[DFT (PBEsol)] MgNi2P2 (space group I4/mmm): unit cell volume = 130.3 Å³, number of atoms in the cell = 10
[DFT (PBEsol)] gamma-SnF2 (space group P4_12_12, no. 92): volume of the unit cell = 208.6 Å³, number of formula units Z = 4